Q: What does PBEsol give for Ca8BiSbTe4Br2 (C222, orthorhombic)?
A: The unit-cell volume is 987.1 Å³ and the number of formula units Z is 2.

Q: What does r²SCAN give for ZrRh2Cu (P4/mmm, tetragonal)?
A: The unit-cell volume is 59.03 Å³, the number of formula units Z is 1 and the volume per atom is 14.76 Å³.

Q: What does PBEsol give for CoNi4Cu2 (C2/m, monoclinic)?
A: The unit-cell volume is 148.7 Å³, the number of atoms in the cell is 14 and the volume per atom is 10.62 Å³.

Q: What does LDA give for ZrSiO4 (F-43m, cubic)?
A: The unit-cell volume is 548.8 Å³, the number of formula units Z is 4 and the volume per atom is 22.87 Å³.

Task: estimate the r²SCAN result for Rb2W3Mo3S6 (P-6, hexagonal).
Answer: unit-cell volume (14 atoms) 318.6 Å³ and volume per atom 22.76 Å³

Task: estimate the MACE-MPA-0 (machine-learned potential) result for CdAl2SO3 (R-3m, rhombohedral).
Answer: unit-cell volume (hexagonal axes, 42 atoms) 525.4 Å³

Task: estimate the MACE-MPA-0 (machine-learned potential) result for LiSrNb2O6 (Cmmm, orthorhombic).
Answer: unit-cell volume (20 atoms) 256.4 Å³

Q: What does r²SCAN give for ScZr2Ag6 (R-3m)?
A: The unit-cell volume (hexagonal axes) is 507.3 Å³ and the number of atoms in the cell is 27.

Q: What does MACE-MPA-0 (machine-learned potential) give for Ga4NAs2Sb (I-42m, tetragonal)?
A: The unit-cell volume is 341.1 Å³ and the number of formula units Z is 2.

Q: What does HSE06 give for ScNi4Ga (Cmmm, orthorhombic)?
A: The unit-cell volume (12 atoms) is 157.0 Å³.

Task: estimate the r2SCAN+rVV10 result for KC2 (P6_3/mmc, hexagonal).
Answer: unit-cell volume 425.3 Å³ and number of atoms in the cell 18

Q: What does rigid-ion Morse (force field) give for Ba3GeO5 (I4/mcm, tetragonal)?
A: The unit-cell volume (36 atoms) is 635.0 Å³ and the volume per atom is 17.64 Å³.

Q: What does AFQMC give for rock-salt CdS (Fm-3m)?
A: The unit-cell volume (8 atoms) is 159.0 Å³.

Q: What does vdW-DF2 give for Sc2Co (I4/mcm, tetragonal)?
A: The unit-cell volume is 231.8 Å³ and the number of atoms in the cell is 12.

Task: estimate the SevenNet-l3i5 (machine-learned potential) result for LaTlSe2 (R-3m, rhombohedral).
Answer: unit-cell volume (hexagonal axes) 393.1 Å³ and number of formula units Z 3

Q: What does PBE+D3(BJ) give for L-SbOF?
A: The unit-cell volume (Z = 4) is 197.2 Å³ and the volume per atom is 16.44 Å³.